formula; space group; experimental value; method; result
O2-LiCoO₂; -; -; r2SCAN meta-GGA; magnetization M 0.0 μ_B/atom
RbO₃Cl; R3m; formation enthalpy = -93.8 kcal/mol (298 K); r2SCAN meta-GGA; heat of formation -0.8 eV atom⁻¹